formula; symmetry; system; functional; result
TiWAl; P6_3/mmc; -; HSE06; lowest q = 0 optical phonon frequency ν_opt (minus sign if imaginary) 29.52 cm-1
PbBr3; C2/m; +3.38% shear strain between [100] and [010]; rVV10; lowest q = 0 optical phonon frequency ν_opt (minus sign if imaginary) 25.77 cm-1
BaRhGeSi2; I4mm; -; PET-OMat-S (machine-learned potential); lowest q = 0 optical phonon frequency ν_opt (minus sign if imaginary) 109.5 cm-1
CsRbLa2O4; P-6m2; +3% biaxial strain in the (0001) plane; r2SCAN+D3(BJ); "lowest q = 0 optical phonon frequency ν_opt (minus sign if imaginary) 34.56 cm-1; ⟨ε∞⟩ 3.711; directionally averaged long-wavelength refractive index 1.926; optical birefringence (extraordinary minus ordinary) -0.133"
Mg3NSb; Pm-3m; -; PBEsol; "lowest q = 0 optical phonon frequency ν_opt (minus sign if imaginary) 153.8 cm-1; directionally averaged lattice thermal conductivity κL at room temperature 8.337 W/mK; Tr(κL)/3 at room temperature with zero isotopic mass variance 8.556 W/mK"
Ba2ZnTe2F2; P-4m2; -; r2SCAN; "lowest q = 0 optical phonon frequency ν_opt (minus sign if imaginary) 62.93 cm-1; ⟨ε∞⟩ 5.199; directionally averaged long-wavelength refractive index 2.280"
Pb3Ge5; Amm2; +2.25% biaxial strain in the (010) plane; PBEsol; lowest q = 0 optical phonon frequency ν_opt (minus sign if imaginary) 20.73 cm-1
VRh6In; P4/mmm; -; PBEsol; lowest q = 0 optical phonon frequency ν_opt (minus sign if imaginary) 106.9 cm-1
LaLuO3; P3m1; at 3 GPa; PET-OMat-S (machine-learned potential); "lowest q = 0 optical phonon frequency ν_opt (minus sign if imaginary) 97.47 cm-1; directionally averaged lattice thermal conductivity κL at room temperature 4.737 W/mK; κL (⊥ c, 300 K) 4.517 W/mK; κph ∥ c at room temperature 5.177 W/mK; Tr(κL)/3 at room temperature with zero isotopic mass variance 4.738 W/mK"
Ni4Ag; R-3m; on the lattice of Pd4Ag; PBEsol; lowest q = 0 optical phonon frequency ν_opt (minus sign if imaginary) -35.55 cm-1
LuAlNb2O8; Cm; -; r2SCAN; lowest q = 0 optical phonon frequency ν_opt (minus sign if imaginary) 86.33 cm-1
Si5GeSn4; I-4m2; at 4 GPa; HSE06; lowest q = 0 optical phonon frequency ν_opt (minus sign if imaginary) 58.42 cm-1
alpha-PtO2; P6_3mc; +2% biaxial strain in the (0001) plane; r2SCAN+D3(BJ); "lowest q = 0 optical phonon frequency ν_opt (minus sign if imaginary) 34.91 cm-1; directionally averaged lattice thermal conductivity κL at room temperature 243.7 W/mK; κL (⊥ c, 300 K) 363.1 W/mK; κph ∥ c at room temperature 4.708 W/mK; Tr(κL)/3 at room temperature with zero isotopic mass variance 261.3 W/mK"